Calculated properties

[rev-vdW-DF2] MgPb2 [P63/mmc]: conventional cell volume = 170.6 Å³, number of formula units Z = 2
[r2SCAN+rVV10] RaTeI [C2/m]: conventional cell volume (Z = 16) = 1992 Å³
[r²SCAN] tetragonal CdPd2Sm2 [No. 127]: volume of the conventional unit cell (Z = 2) = 228.5 Å³, volume per atom = 22.85 Å³
[MACE-MPA-0+D3(BJ) (machine-learned potential)] SnGa4S7 [Pc]: unit cell volume = 558.8 Å³, number of formula units Z = 2
[r²SCAN] rhombohedral Ru3Co [No. 166]: unit cell volume (hexagonal axes) = 622.1 Å³, number of formula units Z = 12, volume per atom = 12.96 Å³
[r2SCAN+rVV10] tetragonal RuTa8 [No. 139]: volume of the unit cell (Z = 2) = 311.2 Å³
[PBEsol+D3] rhombohedral ZnCdAsI [No. 160]: volume of the conventional unit cell (hexagonal axes, 12 atoms) = 335.7 Å³, volume per atom = 27.98 Å³
[PBEsol] dolomite CaMgC2O6 [R-3]: cell volume (hexagonal axes, 30 atoms) = 318.7 Å³, volume per atom = 10.62 Å³